First-principles data

IrRu₃O₈ in P2/m, no. 10 by DFT (PBEsol) => volume of the unit cell 124.4 Å³, number of atoms in the cell 12
W₂AlCuO₈ in C2/c, no. 15 by HSEsol => volume of the unit cell (48 atoms) 493.4 Å³
ReW₂Mo in Ama2, no. 40 by DFT (PBE) => volume of the unit cell (16 atoms) 254.3 Å³
CoFe₂Ti₃ in Cm, no. 8 by MACE-MPA-0 (machine-learned potential) => volume of the unit cell 162.5 Å³, number of formula units Z 2
Al₆Ru₃Ti in Amm2, no. 38 by PET-MAD-S 1.6 (machine-learned potential) => volume of the unit cell (20 atoms) 282.6 Å³
Cr₂RbF₆ in P2₁/c, no. 14 by r2SCAN+U => volume of the unit cell (36 atoms) 523.8 Å³
Lu4Te3S4 in C2/m by MACE-MPA-0 (machine-learned potential) => volume of the unit cell (Z = 2) 576.3 Å³
Mg8Al in I4/mmm by PET-OMat-S (machine-learned potential) => volume of the unit cell 397.0 Å³, number of atoms in the cell 18, volume per atom 22.05 Å³